Simulation summary

Crystal, Symmetry, Functional, Result
Ta2PtTi3, R-3m, PET-OMat-S (machine-learned potential), "volume of the unit cell (hexagonal axes, 18 atoms) 305.3 Å³"
Lu4O14TiZr3, "R-3m, rhombohedral", DFT (PBEsol), volume of the unit cell (hexagonal axes) 808.9 Å³; number of formula units Z 3
B2Ni2Ti, "I4/mmm, tetragonal", r2SCAN meta-GGA, volume of the unit cell 93.70 Å³; number of formula units Z 2
AsCd4P3Sb4, "C2, monoclinic", r2SCAN meta-GGA, volume of the unit cell 1425 Å³; number of atoms in the cell 48
Al2O3 (alumina), "R3m, rhombohedral", LAK, volume of the unit cell (hexagonal axes) 136.7 Å³; number of atoms in the cell 15
InPS4, "I-4, tetragonal", DFT (PBEsol), volume of the unit cell 286.0 Å³; number of atoms in the cell 12
rutile-type palladium(II) fluoride, "P42/mnm, tetragonal", DFT (PBEsol), volume of the unit cell 80.16 Å³; number of atoms in the cell 6; volume per atom 13.36 Å³
C4CoNaO4, "I-4m2, tetragonal", HSE06 hybrid DFT, volume of the unit cell 313.8 Å³; number of atoms in the cell 20
Ge2N4Sn, "I-42d, tetragonal", DFT (PBE), volume of the unit cell (Z = 4) 358.9 Å³; volume per atom 12.82 Å³
Al2O5Si, "C2/c, monoclinic", r2SCAN meta-GGA, volume of the unit cell 290.2 Å³; number of formula units Z 4
MgTi2Zr, "P4mm, tetragonal", r2SCAN-L, volume of the unit cell 79.27 Å³; number of atoms in the cell 4
MgO2Zn, "Cm, monoclinic", rigid-ion Morse (force field), volume of the unit cell 379.0 Å³; number of atoms in the cell 32
NiB2O4 (nickel metaborate), "C2/c, monoclinic", r2SCAN+U, volume of the unit cell (Z = 4) 214.8 Å³
Ge5Si3, "P-43m, cubic", GFN1-xTB (tight binding), volume of the unit cell 187.4 Å³; number of formula units Z 1
CdK2Se4Si, "I-42m, tetragonal", HSEsol, volume of the unit cell (Z = 2) 500.1 Å³; volume per atom 31.26 Å³
Nb2Se8VW, "Pmm2, orthorhombic", r2SCAN+D3(BJ), volume of the unit cell 257.1 Å³; number of atoms in the cell 12; volume per atom 21.42 Å³
Ag5MgSc4, "P4/mmm, tetragonal", r2SCAN meta-GGA, volume of the unit cell 196.0 Å³; number of atoms in the cell 10; volume per atom 19.60 Å³
AlO3Ti, "R3c, rhombohedral", DFT (PBEsol), "volume of the unit cell (hexagonal axes, Z = 6) 284.7 Å³"
Br4PbTl2, "Pbam, orthorhombic", r2SCAN+rVV10, volume of the unit cell (Z = 2) 498.3 Å³; volume per atom 35.59 Å³
KO6Ti2Y, "Amm2, orthorhombic", DFT (PBE), volume of the unit cell 242.7 Å³; number of formula units Z 2; volume per atom 12.14 Å³
Co2FePd, "C2/m, monoclinic", EAM (force field), volume of the unit cell (Z = 2) 97.18 Å³
MgHg2S3, Cmc21, optPBE-vdW, volume of the unit cell (Z = 4) 620.3 Å³
CaCd3O4, Pm-3m, DFT (PBEsol), volume of the unit cell (8 atoms) 104.2 Å³
CsOH (cesium hydroxide), "Cmc21, orthorhombic", r2SCAN+rVV10, volume of the unit cell (12 atoms) 213.7 Å³